Calculated properties

Formula & Symmetry & Method & Result \\
\hline
CaMgSn & Pnma & PET-OMAD-S (machine-learned potential) & unit cell volume (Z = 4) 314.7 Å³ \\
Sn₂Si₃C₄Ge & R3m & r2SCAN & unit cell volume (hexagonal axes) 434.8 Å³; number of formula units Z 3; volume per atom 14.49 Å³ \\
In3Ga2AsSb4 & R3m & PBEsol & unit cell volume (hexagonal axes) 931.1 Å³; number of formula units Z 3 \\
GaAl₃N₃P & Amm2 & r2SCAN & unit cell volume (16 atoms) 203.7 Å³ \\
Sc₃AsS₂ & Immm & PET-OMat-S (machine-learned potential) & unit cell volume 225.2 Å³; number of atoms in the cell 12; volume per atom 18.77 Å³ \\
GaBNP & Pmc2₁ & r2SCAN & unit cell volume (Z = 2) 94.57 Å³ \\
Mg3IrZn8 & R3m & r2SCAN & unit cell volume (hexagonal axes, Z = 3) 537.8 Å³ \\
Mg2AgAu4Sn & R-3m & r2SCAN & unit cell volume (hexagonal axes, Z = 3) 439.7 Å³; volume per atom 18.32 Å³ \\
C₂H₄Bi₄ & Cc & PBEsol+D3 & unit cell volume (Z = 4) 781.3 Å³; volume per atom 19.53 Å³ \\
K₂Na₃Mg₂P₂ & I4/mmm & r²SCAN+rVV10 & unit cell volume (Z = 2) 537.8 Å³ \\
BaSrZnTeO₆ & Cm & SevenNet-0 (machine-learned potential) & unit cell volume (Z = 2) 272.0 Å³ \\
Ta₄Ti₂N₃ & C2/m & MACE-MPA-0 (machine-learned potential) & unit cell volume 236.3 Å³; number of formula units Z 2 \\
Ca₂InSbN₄ & Pmn2₁ & HSE06 & unit cell volume 264.3 Å³; number of atoms in the cell 16 \\
CdSn₂As₂ & R3̄m & optB86b-vdW & unit cell volume (hexagonal axes) 372.3 Å³; number of atoms in the cell 15 \\
Heusler Ni₂MnGe & - & CHGNet 0.3.0 (machine-learned potential) & unit cell volume 194.0 Å³; number of formula units Z 4; volume per atom 12.13 Å³ \\
TiGeSiN₄ & Cm & optB88-vdW & unit cell volume 282.3 Å³; number of atoms in the cell 28; volume per atom 10.08 Å³ \\
CoNiAl & I4mm & PBEsol & unit cell volume (Z = 2) 66.86 Å³ \\
RaSm₂W₄O₁₆ & C2/c & HSE06 & unit cell volume (92 atoms) 1352 Å³ \\
TaVN & P31m & r²SCAN-L & unit cell volume (Z = 3) 108.0 Å³ \\
Sn3Si & P-4m2 & PBEsol & unit cell volume 122.8 Å³; number of formula units Z 1 \\
CoPt₈ & I4/mmm & PET-OMat-S (machine-learned potential) & unit cell volume (Z = 2) 273.5 Å³; volume per atom 15.19 Å³ \\
TaCrSi3C5 & P3m1 & PBEsol & unit cell volume 111.3 Å³; number of formula units Z 1; volume per atom 11.13 Å³ \\
EuMg₂Sb₂ & P3̄m1 & revPBE & unit cell volume 152.8 Å³; number of atoms in the cell 5 \\
Bi₁₂O₁₆(AsO₄) & I23 & r²SCAN+rVV10 & unit cell volume 1057 Å³; number of formula units Z 2 \\